Simulation summary

1. CrRhBr<sub>6</sub> [C2, No. 5], at 300 K: r2SCAN+U+rVV10 median phonon group velocity (heat-carrying modes, minimum-κ direction) 1.1 km s⁻¹, median relaxation time of heat-carrying phonons along the lowest-κ direction 27 ps
2. ErPt2 on Si(111): r2SCAN specific interface energy γ<sub>i</sub> -0.88 J m-2